DFT results

## Ba2Mn(HPO4)2(H2PO4)2 (space group No. 14)
r²SCAN+U results
ratio of bulk modulus to shear modulus: 2.25
P-wave velocity VP: 5.19 km/s
transverse speed of sound: 2.74 km/s
average speed of sound: 3.07 km/s
TD: 406 K
minimum lattice contribution to the thermal conductivity: 1.2 W m-1 K-1

## MgGeN2 (space group I-42d)
r2SCAN meta-GGA results
ratio of bulk modulus to shear modulus: 1.88
P-wave velocity VP: 7.95 km/s
transverse speed of sound: 4.44 km/s
average speed of sound: 4.94 km/s
TD: 647 K
minimum lattice contribution to the thermal conductivity: 1.8 W m-1 K-1

## Bi6MnTe10 (space group R-3m)
r²SCAN+rVV10 results
ratio of bulk modulus to shear modulus: 1.68
P-wave velocity VP: 2.73 km/s
transverse speed of sound: 1.57 km/s
average speed of sound: 1.75 km/s
TD: 161 K
minimum lattice contribution to the thermal conductivity: 0.31 W m-1 K-1

## Ba2CuWO6 (space group I4/mmm)
r2SCAN meta-GGA results
ratio of bulk modulus to shear modulus: 2.01
P-wave velocity VP: 5.30 km/s
transverse speed of sound: 2.90 km/s
average speed of sound: 3.24 km/s
TD: 405 K
minimum lattice contribution to the thermal conductivity: 1.1 W m-1 K-1

## Bi2FePd3O8 (space group No. 2)
r²SCAN+U results
remark: metallic, and in good metals electrons carry most of the heat
ratio of bulk modulus to shear modulus: 1.79
P-wave velocity VP: 4.65 km/s
transverse speed of sound: 2.63 km/s
average speed of sound: 2.93 km/s
TD: 374 K
minimum lattice contribution to the thermal conductivity: 1.0 W m-1 K-1

## MnAl4 (space group Cm)
r2SCAN meta-GGA results
remark: metallic, and in good metals electrons carry most of the heat
ratio of bulk modulus to shear modulus: 1.37
P-wave velocity VP: 7.04 km/s
transverse speed of sound: 4.28 km/s
average speed of sound: 4.73 km/s
TD: 575 K
minimum lattice contribution to the thermal conductivity: 1.4 W m-1 K-1

## La3Mg4In4 (space group No. 71)
r2SCAN meta-GGA results
remark: metallic, and in good metals electrons carry most of the heat
ratio of bulk modulus to shear modulus: 1.36
P-wave velocity VP: 4.32 km/s
transverse speed of sound: 2.63 km/s
average speed of sound: 2.91 km/s
TD: 287 K
minimum lattice contribution to the thermal conductivity: 0.59 W m-1 K-1

## mullite-type Bi2Fe2Al2O9
r²SCAN+U results
ratio of bulk modulus to shear modulus: 1.97
P-wave velocity VP: 5.34 km/s
transverse speed of sound: 2.94 km/s
average speed of sound: 3.27 km/s
TD: 418 K
minimum lattice contribution to the thermal conductivity: 1.1 W m-1 K-1